Calculated properties

Y2Ir5GaB2 (P4/mbm) by r²SCAN → Bader volume averaged over Y sites 12.3 Å^3, Bader volume averaged over Ir sites 18.6 Å^3, Bader volume averaged over Ga sites 11.9 Å^3, Bader volume averaged over B sites 7.0 Å^3
Ba2SiTe4 (P21/m), holes by HSE06 + SOC → Seebeck coefficient α for a doping density of 1e+18/cm³ at 900 K 606 μV/K, Seebeck coefficient α for a doping density of 1e+19/cm³ at 900 K 409 μV/K, Seebeck coefficient α for a doping density of 1e+20/cm³ at 900 K 221 μV/K, Seebeck coefficient α for a doping density of 1e+21/cm³ at 900 K 82 μV/K
Pt5Zn3 (R-3m) by PET-MAD-S 1.6 (machine-learned potential) → heat of formation -0.4 eV per atom
KBiP2S6 (P21) by r²SCAN → heat of formation -0.6 eV per atom
Cs2Mo3O10 (C2/c) by r²SCAN → calculated smallest direct gap 3.91 eV
post-aragonite BaCO3 by r²SCAN → heat of formation -2.4 eV per atom [experiment: BaCO3 (witherite, Pnma): formation enthalpy -1216.3 kJ/mol (298 K)]
Co2Ir (Cm), (20-1) surface, ending in CoIr2 over 3 Co by r²SCAN → E_vac − E_F 5.2 eV
NbVO4 (P2/c) by r2SCAN+U → ω_max 819 cm⁻¹, highest zone-centre LO frequency 806 cm⁻¹, mean phonon frequency 384 cm⁻¹, θ_D (from mean phonon frequency) 737 K, largest phonon band gap 0 cm⁻¹, ZPE 71.4 meV per atom
CaSb2O6 (103) (P42/mnm) by r²SCAN → surface formation energy 1.1 J m⁻²
Pd5Zn (Cmmm) by r²SCAN → interband ε_2 at 0.5 eV 87, interband ε_2 at 0.75 eV 59, interband ε_2 at 1 eV 52, interband ε_2 at 1.25 eV 37, interband ε_2 at 1.5 eV 30, interband ε_2 at 2 eV 18
Ti2Co3Ge2 (R3m) by r²SCAN → density of electronic states at ε_F 0.52 per eV per atom
Ba2HfTiN4 (P4mm) by r²SCAN → stiffness matrix element C11 180 GPa, stiffness matrix element C12 127 GPa, stiffness matrix element C13 72.5 GPa, stiffness matrix element C33 132 GPa, stiffness matrix element C44 36.5 GPa, stiffness matrix element C66 118 GPa